Crystal & Symmetry & Theory & Result \\
\hline
ZnBeTe₂ & P3m1 & r2SCAN & magnetic moment 0.00 μB/formula unit \\
Nb2Co12P7 & P-6 & r2SCAN & net moment 9.79 μB/formula unit \\
Bi₃O₄Cl & P2/c & r2SCAN+rVV10 & magnetic moment per formula unit 0.00 μB \\
BeMoO₄ & P6₃ & r2SCAN & net moment per formula unit 0.00 μB \\